| compound | space group | theory | on-current of the ring's n-type transistor [μA/μm] | on-current of the ring's p-type transistor [μA/μm] |
|---|---|---|---|---|
| Pb<sub>2</sub>Se<sub>11</sub> | P2<sub>1</sub> | DEVSIM on a coarser mesh, from AMSET on HSE06's bands | 621 | 743 |